| compound | space group | method | result |
|---|---|---|---|
| TaFe2 | P63/mmc | r²SCAN | √⟨u_c²⟩ of Ta at 298 K 0.065 Å; r.m.s. amplitude of thermal vibration of Ta transverse to the c-axis at T = 298 K 0.065 Å; √⟨u_c²⟩ of Fe at 298 K 0.060 Å; r.m.s. amplitude of thermal vibration of Fe transverse to the c-axis at T = 298 K 0.061 Å |
| BaZnBe2(BO3)2F2 | P-3 | r²SCAN | √⟨u_c²⟩ of Ba at 298 K 0.099 Å; r.m.s. amplitude of thermal vibration of Ba transverse to the c-axis at T = 298 K 0.075 Å; √⟨u_c²⟩ of Zn at 298 K 0.081 Å; r.m.s. amplitude of thermal vibration of Zn transverse to the c-axis at T = 298 K 0.073 Å; √⟨u_c²⟩ of Be at 298 K 0.090 Å; r.m.s. amplitude of thermal vibration of Be transverse to the c-axis at T = 298 K 0.069 Å |
| SrRhRuO6 | P312 | r²SCAN | √⟨u_c²⟩ of Sr at 298 K 0.080 Å; r.m.s. amplitude of thermal vibration of Sr transverse to the c-axis at T = 298 K 0.101 Å; √⟨u_c²⟩ of Rh at 298 K 0.082 Å; r.m.s. amplitude of thermal vibration of Rh transverse to the c-axis at T = 298 K 0.068 Å; √⟨u_c²⟩ of Ru at 298 K 0.085 Å; r.m.s. amplitude of thermal vibration of Ru transverse to the c-axis at T = 298 K 0.068 Å |
| ScNiSn | Pnma | r²SCAN | root-mean-square displacement of scandium atoms along a at 298 K 0.084 Å; root-mean-square displacement of scandium atoms along b at 298 K 0.098 Å; √⟨u_c²⟩ of Sc at 298 K 0.096 Å; root-mean-square displacement of nickel atoms along a at 298 K 0.114 Å; root-mean-square displacement of nickel atoms along b at 298 K 0.087 Å; √⟨u_c²⟩ of Ni at 298 K 0.087 Å |
| Pb4ZrTi3O12 (PZT 25/75) | I4mm | r²SCAN | √⟨u_c²⟩ of O at 298 K 0.097 Å; r.m.s. amplitude of thermal vibration of O transverse to the c-axis at T = 298 K 0.093 Å |
| NiTiTeO6 | P-31c | r2SCAN+U | √⟨u_c²⟩ of O at 298 K 0.075 Å; r.m.s. amplitude of thermal vibration of O transverse to the c-axis at T = 298 K 0.072 Å |
| Sr2LaCu2GaO7 | Ima2 | r²SCAN | root-mean-square displacement of strontium atoms along a at 298 K 0.076 Å; root-mean-square displacement of strontium atoms along b at 298 K 0.093 Å; √⟨u_c²⟩ of Sr at 298 K 0.093 Å; root-mean-square displacement of lanthanum atoms along a at 298 K 0.070 Å; root-mean-square displacement of lanthanum atoms along b at 298 K 0.066 Å; √⟨u_c²⟩ of La at 298 K 0.065 Å |
| BaZnTe2O7 | Ama2 | r²SCAN | root-mean-square displacement of tellurium atoms along a at 298 K 0.068 Å; root-mean-square displacement of tellurium atoms along b at 298 K 0.074 Å; √⟨u_c²⟩ of Te at 298 K 0.068 Å; root-mean-square displacement of oxygen atoms along a at 298 K 0.093 Å; root-mean-square displacement of oxygen atoms along b at 298 K 0.103 Å; √⟨u_c²⟩ of O at 298 K 0.084 Å |
| CaZrRuO6 | P-31c | r²SCAN | √⟨u_c²⟩ of Ca at 298 K 0.082 Å; r.m.s. amplitude of thermal vibration of Ca transverse to the c-axis at T = 298 K 0.097 Å; √⟨u_c²⟩ of Zr at 298 K 0.162 Å; r.m.s. amplitude of thermal vibration of Zr transverse to the c-axis at T = 298 K 0.085 Å; √⟨u_c²⟩ of Ru at 298 K 0.104 Å; r.m.s. amplitude of thermal vibration of Ru transverse to the c-axis at T = 298 K 0.072 Å |
| Sr2Cr3O8 | P-1 | r2SCAN+U | root-mean-square displacement of strontium atoms along a at 298 K 0.084 Å; root-mean-square displacement of strontium atoms along b at 298 K 0.085 Å; √⟨u_c²⟩ of Sr at 298 K 0.082 Å; root-mean-square displacement of chromium atoms along a at 298 K 0.064 Å; root-mean-square displacement of chromium atoms along b at 298 K 0.071 Å; √⟨u_c²⟩ of Cr at 298 K 0.072 Å |
| Sr3Si2As4 | C2/c | r2SCAN+rVV10 | root-mean-square displacement of strontium atoms along a at 298 K 0.102 Å; root-mean-square displacement of strontium atoms along b at 298 K 0.099 Å; √⟨u_c²⟩ of Sr at 298 K 0.105 Å; root-mean-square displacement of silicon atoms along a at 298 K 0.086 Å; root-mean-square displacement of silicon atoms along b at 298 K 0.089 Å; √⟨u_c²⟩ of Si at 298 K 0.092 Å |
| SrRu2O6 | P63/mcm | r²SCAN | √⟨u_c²⟩ of Sr at 298 K 0.080 Å; r.m.s. amplitude of thermal vibration of Sr transverse to the c-axis at T = 298 K 0.092 Å; √⟨u_c²⟩ of Ru at 298 K 0.081 Å; r.m.s. amplitude of thermal vibration of Ru transverse to the c-axis at T = 298 K 0.067 Å; √⟨u_c²⟩ of O at 298 K 0.100 Å; r.m.s. amplitude of thermal vibration of O transverse to the c-axis at T = 298 K 0.090 Å |
| Ca2B2O5 (calcium pyroborate) | P212121 | r²SCAN | root-mean-square displacement of calcium atoms along a at 298 K 0.082 Å; root-mean-square displacement of calcium atoms along b at 298 K 0.084 Å; √⟨u_c²⟩ of Ca at 298 K 0.082 Å; root-mean-square displacement of boron atoms along a at 298 K 0.088 Å; root-mean-square displacement of boron atoms along b at 298 K 0.076 Å; √⟨u_c²⟩ of B at 298 K 0.077 Å |
| Ni3PtO2(BO3)2 | C2/m | r2SCAN+U | root-mean-square displacement of nickel atoms along a at 298 K 0.065 Å; root-mean-square displacement of nickel atoms along b at 298 K 0.067 Å; √⟨u_c²⟩ of Ni at 298 K 0.063 Å; root-mean-square displacement of platinum atoms along a at 298 K 0.049 Å; root-mean-square displacement of platinum atoms along b at 298 K 0.048 Å; √⟨u_c²⟩ of Pt at 298 K 0.048 Å |
| Cs2WS4 (cesium tetrathiotungstate) | Pnma | r2SCAN+rVV10 | root-mean-square displacement of cesium atoms along a at 298 K 0.161 Å; root-mean-square displacement of cesium atoms along b at 298 K 0.159 Å; √⟨u_c²⟩ of Cs at 298 K 0.165 Å; root-mean-square displacement of tungsten atoms along a at 298 K 0.127 Å; root-mean-square displacement of tungsten atoms along b at 298 K 0.124 Å; √⟨u_c²⟩ of W at 298 K 0.128 Å |
| CuMg2O3 | C2/m | r²SCAN | root-mean-square displacement of oxygen atoms along a at 298 K 0.068 Å; root-mean-square displacement of oxygen atoms along b at 298 K 0.066 Å; √⟨u_c²⟩ of O at 298 K 0.075 Å |
| permingeatite (Cu3SbSe4) | - | r²SCAN | √⟨u_c²⟩ of Cu at 298 K 0.133 Å; r.m.s. amplitude of thermal vibration of Cu transverse to the c-axis at T = 298 K 0.131 Å; √⟨u_c²⟩ of Sb at 298 K 0.100 Å; r.m.s. amplitude of thermal vibration of Sb transverse to the c-axis at T = 298 K 0.102 Å; √⟨u_c²⟩ of Se at 298 K 0.108 Å; r.m.s. amplitude of thermal vibration of Se transverse to the c-axis at T = 298 K 0.109 Å |
| Sr5V3O12Cl | P63/m | r²SCAN | √⟨u_c²⟩ of Sr at 298 K 0.083 Å; r.m.s. amplitude of thermal vibration of Sr transverse to the c-axis at T = 298 K 0.104 Å; √⟨u_c²⟩ of V at 298 K 0.080 Å; r.m.s. amplitude of thermal vibration of V transverse to the c-axis at T = 298 K 0.082 Å; √⟨u_c²⟩ of O at 298 K 0.111 Å; r.m.s. amplitude of thermal vibration of O transverse to the c-axis at T = 298 K 0.124 Å |
| Ca2CdP2 | Cmc21 | r²SCAN | root-mean-square displacement of calcium atoms along a at 298 K 0.098 Å; root-mean-square displacement of calcium atoms along b at 298 K 0.106 Å; √⟨u_c²⟩ of Ca at 298 K 0.112 Å; root-mean-square displacement of cadmium atoms along a at 298 K 0.088 Å; root-mean-square displacement of cadmium atoms along b at 298 K 0.101 Å; √⟨u_c²⟩ of Cd at 298 K 0.108 Å |
| CuNO3 (copper(I) nitrate) | R-3c | r²SCAN | √⟨u_c²⟩ of Cu at 298 K 0.119 Å; r.m.s. amplitude of thermal vibration of Cu transverse to the c-axis at T = 298 K 0.123 Å; √⟨u_c²⟩ of N at 298 K 0.119 Å; r.m.s. amplitude of thermal vibration of N transverse to the c-axis at T = 298 K 0.102 Å; √⟨u_c²⟩ of O at 298 K 0.138 Å; r.m.s. amplitude of thermal vibration of O transverse to the c-axis at T = 298 K 0.114 Å |
| InTe (indium monotelluride) | R-3m | r2SCAN+rVV10 | √⟨u_c²⟩ of In at 298 K 0.157 Å; r.m.s. amplitude of thermal vibration of In transverse to the c-axis at T = 298 K 0.141 Å; √⟨u_c²⟩ of Te at 298 K 0.159 Å; r.m.s. amplitude of thermal vibration of Te transverse to the c-axis at T = 298 K 0.131 Å |
| BaHg2O2Cl2 | P4/mbm | r²SCAN | √⟨u_c²⟩ of Ba at 298 K 0.096 Å; r.m.s. amplitude of thermal vibration of Ba transverse to the c-axis at T = 298 K 0.131 Å; √⟨u_c²⟩ of Hg at 298 K 0.134 Å; r.m.s. amplitude of thermal vibration of Hg transverse to the c-axis at T = 298 K 0.114 Å; √⟨u_c²⟩ of O at 298 K 0.139 Å; r.m.s. amplitude of thermal vibration of O transverse to the c-axis at T = 298 K 0.112 Å |
| ZnCl2 | Pna21 | r2SCAN+rVV10 | root-mean-square displacement of zinc atoms along a at 298 K 0.153 Å; root-mean-square displacement of zinc atoms along b at 298 K 0.159 Å; √⟨u_c²⟩ of Zn at 298 K 0.151 Å; root-mean-square displacement of chlorine atoms along a at 298 K 0.168 Å; root-mean-square displacement of chlorine atoms along b at 298 K 0.164 Å; √⟨u_c²⟩ of Cl at 298 K 0.158 Å |
| KSn2Cl5 | I4/mcm | r2SCAN+rVV10 | √⟨u_c²⟩ of K at 298 K 0.169 Å; r.m.s. amplitude of thermal vibration of K transverse to the c-axis at T = 298 K 0.181 Å; √⟨u_c²⟩ of Sn at 298 K 0.164 Å; r.m.s. amplitude of thermal vibration of Sn transverse to the c-axis at T = 298 K 0.176 Å; √⟨u_c²⟩ of Cl at 298 K 0.160 Å; r.m.s. amplitude of thermal vibration of Cl transverse to the c-axis at T = 298 K 0.161 Å |
| Ba3NdRu2O9 | P63/m | r²SCAN | √⟨u_c²⟩ of Ba at 298 K 0.116 Å; r.m.s. amplitude of thermal vibration of Ba transverse to the c-axis at T = 298 K 0.092 Å; √⟨u_c²⟩ of Nd at 298 K 0.063 Å; r.m.s. amplitude of thermal vibration of Nd transverse to the c-axis at T = 298 K 0.068 Å; √⟨u_c²⟩ of Ru at 298 K 0.067 Å; r.m.s. amplitude of thermal vibration of Ru transverse to the c-axis at T = 298 K 0.061 Å |
| CaMg2Ga2N4 | Cm | r²SCAN | root-mean-square displacement of gallium atoms along a at 298 K 0.065 Å; root-mean-square displacement of gallium atoms along b at 298 K 0.064 Å; √⟨u_c²⟩ of Ga at 298 K 0.061 Å; root-mean-square displacement of nitrogen atoms along a at 298 K 0.077 Å; root-mean-square displacement of nitrogen atoms along b at 298 K 0.071 Å; √⟨u_c²⟩ of N at 298 K 0.072 Å |
| BaFe2(PO4)2 | P1 | r2SCAN+U | root-mean-square displacement of barium atoms along a at 298 K 0.095 Å; root-mean-square displacement of barium atoms along b at 298 K 0.096 Å; √⟨u_c²⟩ of Ba at 298 K 0.105 Å; root-mean-square displacement of iron atoms along a at 298 K 0.080 Å; root-mean-square displacement of iron atoms along b at 298 K 0.075 Å; √⟨u_c²⟩ of Fe at 298 K 0.090 Å |
| Na3TlBr6 | P21/c | r2SCAN+rVV10 | root-mean-square displacement of bromine atoms along a at 298 K 0.176 Å; root-mean-square displacement of bromine atoms along b at 298 K 0.167 Å; √⟨u_c²⟩ of Br at 298 K 0.184 Å |
| La13Gd3O24 | C2 | r²SCAN | root-mean-square displacement of oxygen atoms along a at 298 K 0.088 Å; root-mean-square displacement of oxygen atoms along b at 298 K 0.088 Å; √⟨u_c²⟩ of O at 298 K 0.088 Å |
| CuRhSiS4 | Imma | r²SCAN | root-mean-square displacement of copper atoms along a at 298 K 0.086 Å; root-mean-square displacement of copper atoms along b at 298 K 0.097 Å; √⟨u_c²⟩ of Cu at 298 K 0.091 Å; root-mean-square displacement of rhodium atoms along a at 298 K 0.058 Å; root-mean-square displacement of rhodium atoms along b at 298 K 0.057 Å; √⟨u_c²⟩ of Rh at 298 K 0.056 Å |
| Tb2S3 | Pnma | r²SCAN | root-mean-square displacement of terbium atoms along a at 298 K 0.077 Å; root-mean-square displacement of terbium atoms along b at 298 K 0.072 Å; √⟨u_c²⟩ of Tb at 298 K 0.087 Å; root-mean-square displacement of sulfur atoms along a at 298 K 0.080 Å; root-mean-square displacement of sulfur atoms along b at 298 K 0.081 Å; √⟨u_c²⟩ of S at 298 K 0.084 Å |